## Ir<sub>4</sub>As<sub>4</sub>Te<sub>3</sub>Se in R3
PBEsol results
unit cell volume (hexagonal axes, 36 atoms): 686.8 Å³
volume per atom: 19.08 Å³

## Zn2AsI in R-3m
PBE results
cell volume (hexagonal axes, Z = 3): 279.1 Å³

## Sr2OS in R-3m
PBEsol results
unit cell volume (hexagonal axes, 12 atoms): 256.9 Å³

## DyFeO3 in Pnma
LDA results
cell volume V (20 atoms): 195.4 Å³